{"compound": "ScZr2Pd", "space_group": "I4/mmm", "method": "DFT (r2SCAN)", "formation enthalpy [eV atom⁻¹]": -0.4}
{"compound": "CsIn5S8", "space_group": "C2/m", "method": "DFT (r2SCAN)", "formation enthalpy [eV atom⁻¹]": -0.9}
{"compound": "Fe4Pt3Mn", "space_group": "Pmmm", "method": "DFT (PBEsol)", "formation enthalpy [eV atom⁻¹]": -0.1}
{"compound": "SrMnF4", "space_group": "I4/mcm", "method": "r2SCAN+U", "formation enthalpy [eV atom⁻¹]": -3.6}
{"compound": "Pb5Zr3Ti2O15", "space_group": "Cm", "method": "DFT (r2SCAN)", "formation enthalpy [eV atom⁻¹]": -2.6}
{"compound": "ScTi2GaC", "space_group": "P4/mmm", "method": "DFT (r2SCAN)", "formation enthalpy [eV atom⁻¹]": -0.7}
{"compound": "Na3WO3F3", "space_group": "R3", "method": "DFT (LDA)", "formation enthalpy [eV atom⁻¹]": -2.7}
{"compound": "Na2Ti2Sb2O", "space_group": "I4/mmm", "method": "r2SCAN+D4", "formation enthalpy [eV atom⁻¹]": -1.3}
{"compound": "KOsCl2F6", "space_group": "Pmmn", "method": "r2SCAN+rVV10", "formation enthalpy [eV atom⁻¹]": -1.9}
{"compound": "TiTaTe4", "space_group": "P2/m", "method": "r2SCAN+rVV10", "formation enthalpy [eV atom⁻¹]": -0.6}
{"compound": "V7Rh", "space_group": "Im-3m", "method": "hybrid DFT (HSE06)", "formation enthalpy [eV atom⁻¹]": -0.2}
{"compound": "C9H11Cd2NO13", "space_group": "P-1", "method": "r2SCAN+rVV10", "formation enthalpy [eV atom⁻¹]": -0.9}
{"compound": "YHBrI", "space_group": "R3m", "method": "PET-OMat-S+D3(BJ) (machine-learned potential)", "formation enthalpy [eV atom⁻¹]": -1.6}
{"compound": "Cu2MgSnSe4", "space_group": "Pmn21", "method": "DFT (r2SCAN)", "formation enthalpy [eV atom⁻¹]": -0.6}
{"compound": "TaMo3Ru4Au4", "space_group": "Imm2", "method": "DFT (PBEsol)", "formation enthalpy [eV atom⁻¹]": 0.1}
{"compound": "NbPdGa", "space_group": "P63/mmc", "method": "hybrid DFT (HSE06)", "formation enthalpy [eV atom⁻¹]": -0.5}